Calculated properties

| Formula | Space group | Method | Result |
|---|---|---|---|
| C8H9Cl2NO4 | No. 2 | r2SCAN+rVV10 | EFG Vzz (N) 1.97 ×10²¹ V/m²; N quadrupolar asymmetry parameter ηQ 0.30; magnitude of CQ(N) 0.973 MHz; highest pure quadrupole resonance frequency of nitrogen 0.803 MHz |
| C7H10OS4Si | P-1 | r2SCAN+rVV10 | EFG Vzz (Si) -1.52 ×10²¹ V/m²; Si quadrupolar asymmetry parameter ηQ 0.38; EFG Vzz (O) -12.4 ×10²¹ V/m²; O quadrupolar asymmetry parameter ηQ 0.26; magnitude of CQ(O) 7.68 MHz; highest pure quadrupole resonance frequency of oxygen 2.27 MHz |
| HfFeB3 | No. 63 | r²SCAN | EFG Vzz (Hf) 8.06 ×10²¹ V/m²; Hf quadrupolar asymmetry parameter ηQ 0.97; magnitude of CQ(Hf) 657 MHz; highest pure quadrupole resonance frequency of hafnium 126 MHz; EFG Vzz (Fe) -7.70 ×10²¹ V/m²; Fe quadrupolar asymmetry parameter ηQ 0.32 |
| Sr2Pd3Ga4Sn | No. 115 | r²SCAN | EFG Vzz (Sr) 2.57 ×10²¹ V/m²; Sr quadrupolar asymmetry parameter ηQ 0.62; magnitude of CQ(Sr) 18.9 MHz; highest pure quadrupole resonance frequency of strontium 3.06 MHz; EFG Vzz (Sn) -10.5 ×10²¹ V/m²; Sn quadrupolar asymmetry parameter ηQ 0.00 |
| C17H12BrN3O6 | No. 2 | r2SCAN+rVV10 | EFG Vzz (Br) 73.9 ×10²¹ V/m²; Br quadrupolar asymmetry parameter ηQ 0.14; magnitude of CQ(Br) 552 MHz; highest pure quadrupole resonance frequency of bromine 277 MHz |
| Ca3Pd4Al2 | No. 12 | r²SCAN | EFG Vzz (Al) 3.25 ×10²¹ V/m²; Al quadrupolar asymmetry parameter ηQ 0.22; magnitude of CQ(Al) 11.5 MHz; highest pure quadrupole resonance frequency of aluminum 3.43 MHz |
| WPt6Cu5 | No. 65 | r²SCAN | EFG Vzz (W) -8.62 ×10²¹ V/m² |
| ScCo2Al | No. 123 | r²SCAN | EFG Vzz (Sc) 1.91 ×10²¹ V/m²; Sc quadrupolar asymmetry parameter ηQ 0.00; magnitude of CQ(Sc) 10.2 MHz; highest pure quadrupole resonance frequency of scandium 2.18 MHz; EFG Vzz (Co) -2.17 ×10²¹ V/m²; Co quadrupolar asymmetry parameter ηQ 0.85 |
| BaPdGe2 | No. 166 | r²SCAN | EFG Vzz (Ba) -1.92 ×10²¹ V/m²; Ba quadrupolar asymmetry parameter ηQ 0.00; magnitude of CQ(Ba) 10.9 MHz; highest pure quadrupole resonance frequency of barium 5.46 MHz; EFG Vzz (Pd) 4.75 ×10²¹ V/m²; Pd quadrupolar asymmetry parameter ηQ 0.00 |
| Ti2PtAuAl2 | No. 187 | r²SCAN | EFG Vzz (Ti) -5.64 ×10²¹ V/m²; Ti quadrupolar asymmetry parameter ηQ 0.00; magnitude of CQ(Ti) 33.7 MHz; highest pure quadrupole resonance frequency of titanium 7.21 MHz |
| Sc5Rh4Al | No. 123 | r²SCAN | EFG Vzz (Al) 0.06 ×10²¹ V/m²; Al quadrupolar asymmetry parameter ηQ 0.00; magnitude of CQ(Al) 0.202 MHz; highest pure quadrupole resonance frequency of aluminum 0.061 MHz |
| Na3WO4Cl | P4/nmm | r²SCAN | EFG Vzz (W) -11.5 ×10²¹ V/m²; W quadrupolar asymmetry parameter ηQ 0.00; EFG Vzz (O) 1.40 ×10²¹ V/m²; O quadrupolar asymmetry parameter ηQ 0.91; magnitude of CQ(O) 0.865 MHz; highest pure quadrupole resonance frequency of oxygen 0.232 MHz |
| Co2NiPt3 | No. 65 | r²SCAN | EFG Vzz (Ni) 2.56 ×10²¹ V/m²; magnitude of CQ(Ni) 10.0 MHz; highest pure quadrupole resonance frequency of nickel 5.03 MHz |
| Er5Co2Te2 | Cmcm | r²SCAN | EFG Vzz (Te) -5.57 ×10²¹ V/m²; Te quadrupolar asymmetry parameter ηQ 0.99 |
| CaIn2Cl6 | No. 15 | r2SCAN+rVV10 | EFG Vzz (Ca) 1.51 ×10²¹ V/m²; Ca quadrupolar asymmetry parameter ηQ 0.57; magnitude of CQ(Ca) 1.49 MHz; highest pure quadrupole resonance frequency of calcium 0.308 MHz; EFG Vzz (In) -16.5 ×10²¹ V/m²; In quadrupolar asymmetry parameter ηQ 0.23 |
| Sr2LaInN | No. 123 | r2SCAN+rVV10 | EFG Vzz (N) -4.08 ×10²¹ V/m²; N quadrupolar asymmetry parameter ηQ 0.00; magnitude of CQ(N) 2.02 MHz; highest pure quadrupole resonance frequency of nitrogen 1.51 MHz |